Task: estimate the GGA-PBEsol result for Co₅As in No. 65 (remark: another spin order may be lower).
Answer: total magnetic moment 5.99 μB per formula unit

Task: estimate the r2SCAN+U result for NiPdF4 in P2/c.
Answer: magnetic moment 0.00 μB per formula unit

Q: What does r2SCAN+U give for NiMgAs₂O₇ in No. 14?
A: The total magnetic moment per formula unit is 0.00 μB.

Task: estimate the r2SCAN+D4 result for GeH₂TeO₆ in No. 1.
Answer: total spin moment 0.00 μB/formula unit

Task: estimate the r2SCAN+U result for Ni₄Li₃O₈ in No. 12.
Answer: net moment 1.00 μB/formula unit

Task: estimate the r2SCAN+D4 result for GeTe in Cmcm.
Answer: net moment 0.00 μB/formula unit

Q: What does r²SCAN give for LiCoRhO4 in Imma?
A: The net moment is 1.00 μB/formula unit.

Task: estimate the r²SCAN result for In₄PdCa in No. 51.
Answer: net magnetic moment 0.00 μB/formula unit